Compound; Space group; System; Theory; Remark; Result
CeNF; R-3m, no. 166; +3.6% [1-100]/[0001] shear strain; PBEsol; doubtful; m_h* (harmonic average over directions) 1.425 m₀
HfVTe4; P-3m1; 1 + 1 superlattice; r2SCAN+D3(BJ); -; V/N 28 Å^3/atom
ZnNiFe4O8; R3m, no. 160; -; r2SCAN+U; -; "principal EFG component V_zz at the Zn site 0.85 ×10²¹ V/m²; electric field gradient asymmetry η at the zinc nucleus 0.00; modulus of the zinc nuclear quadrupole coupling e²Qq/h 2.50 MHz; highest ν_NQR(Zn) 0.751 MHz; principal EFG component V_zz at the Ni site 1.10 ×10²¹ V/m²; electric field gradient asymmetry η at the nickel nucleus 0.00"
LaAgOTe; P4/nmm, no. 129; -; r2SCAN; -; V/N 22 Å^3/atom
La3LuLi4O4; I4mm, no. 107; -; optPBE-vdW; -; V/N 24 Å^3/atom
Li5MoBr8; Cmmm, no. 65; -; r2SCAN+U; -; Curie–Weiss temperature -1.5 K
Pd3Au2Sn3; R-3m; -; PET-OMAD-S (machine-learned potential); without LO-TO splitting; top zone-centre optical mode 197 cm-1
La2Ag5Al3; P-4m2, no. 115; -; r2SCAN; -; "nearest-neighbour bond length d(Ag–Al) 2.54 Å; shortest Al–Al distance 2.64 Å; shortest Ag–Ag distance 2.77 Å; nearest-neighbour bond length d(La–Al) 3.33 Å"
Ti4W8Au3; I4/mmm; -; r2SCAN; -; "ρ 15.46 g/cm3; energy relative to competing phases 22 meV atom⁻¹; atomization energy per atom 6.39 eV/atom; electronic DOS g(E_F) 0.48 per eV per atom"
Gd3BiTi4O14; P2_1, no. 4; temperature: 300; Boltzmann equation in r2SCAN+U; without scattering by spins; "average κ_lat (r2SCAN+U, 300 K) 2.62 W/(m K); lowest directional κ_L at 300 K (r2SCAN+U, phonon BTE) 1.94 W/(m K); ratio of κ_ph along the most conductive direction to that along the least conductive (300 K, Boltzmann equation, r²SCAN+U) 1.63"
Zr2MnAg; P4/mmm, no. 123; -; r2SCAN; -; "principal EFG component V_zz at the Zr site -1.15 ×10²¹ V/m²; electric field gradient asymmetry η at the zirconium nucleus 0.00; modulus of the zirconium nuclear quadrupole coupling e²Qq/h 4.90 MHz; highest ν_NQR(Zr) 1.47 MHz; principal EFG component V_zz at the Mn site -1.82 ×10²¹ V/m²; electric field gradient asymmetry η at the manganese nucleus 0.00"
TaTiS2Se2; -; sheet; LDA; -; calculated E_g 0.0 eV
InZr on amorphous Al2O3; -; -; r2SCAN; "a learned potential made the glass; this method failed a lab check: effective work function on HfO₂"; effective workfunction Φ_eff 3.73 eV
Ti3Nb3Al10; Cmmm; neutral Ti-on-Al antisite (next to 8 Al and 4 Nb), 32-atom cell; HISS; -; average DOS within approximately ±0.4 eV of the Fermi level 0.372 states/eV per atom
NaMnAsO4; Pnma, no. 62; -; r2SCAN+U shifted to the HSE06 gap; -; "n_a(589 nm) 1.76; b-axis refractive index at 589 nm 1.74; refractive index along the c axis at 589 nm 1.77"
Zr2Cr2Ge2C; C2/m, no. 12; -; r2SCAN; -; "Zr 4d partial density of states at the Fermi level per eV per Zr atom 0.83; Cr 3d partial density of states at the Fermi level per eV per Cr atom 0.95; Ge 4s partial density of states at the Fermi level per eV per Ge atom 0.022; Ge 4p partial density of states at the Fermi level per eV per Ge atom 0.17; C 2p partial density of states at the Fermi level per eV per C atom 0.076"
ordered PbGe0.75Sn0.25; Amm2, no. 38; at p = 1 GPa; r2SCAN; -; V/N 33 Å^3/atom
InNb3O9; P21; (10-2) surface, ending in 2 O over 2 O and O; r2SCAN; -; surface energy 0.7 J m⁻²
Ba4As2Se; Fd-3m, no. 227; -; r2SCAN; -; r2SCAN-calculated gap in the absence of spin-orbit effects 1.30 eV
Li3YI6; C2, no. 5; -; r2SCAN+rVV10; -; m_e* 1.20 m₀
LaY2ScBi4; P2/m, no. 10; -; r2SCAN+rVV10; -; formation enthalpy -1.1 eV/atom
Na2Ca3US6; C2/m, no. 12; -; r2SCAN; -; "average Bader charge of Na 0.86 e; average Bader charge of Ca 1.52 e; average Bader charge of U 2.15 e; average Bader charge of S -1.40 e"
Sr2Pt4Zn3Ge; P-4m2, no. 115; -; r2SCAN; -; "average Bader charge of Sr 1.44 e; average Bader charge of Pt -1.09 e; average Bader charge of Zn 0.38 e; average Bader charge of Ge 0.32 e"
Lu2Fe2O7; Fd-3m, no. 227; -; r2SCAN+U; -; "free-carrier plasma energy without interband screening 2.26 eV; opaque-surface solar absorptance α_sol 73 %; VLT (10 nm film) 74 %; mean ε2 over 800–2500 nm (interband only, no Drude term) 8.4"